Calculations on rhombohedral SrNiAuGa [R3m] with DFT-PBEsol yield a cell volume (hexagonal axes) of 253.1 Å³, a number of formula units Z of 3 and a volume per atom of 21.09 Å³.
With DFT-r2SCAN, we obtain for monoclinic LaCr12B6 [C2/m] a volume of the unit cell (38 atoms) of 411.2 Å³.
Calculations on cubic perovskite cesium calcium chloride with DFT-PBEsol yield a unit cell volume of 153.6 Å³ and a number of atoms in the cell of 5.
Calculations on rhombohedral La6Th2Ru13Os3 [R-3m] with DFT-r2SCAN yield a volume of the conventional unit cell (hexagonal axes, Z = 3) of 1365 Å³.